Computed values

CsGaPu2Cl8 (space group P2/m)
functional: r2SCAN+rVV10 shifted to the HSE06 gap
n(0): 1.81
ε_∞: 3.28
optical constant n at 589 nm: 1.84
long-wavelength birefringence: 0.018
Δn(589 nm): 0.020
V_d: 36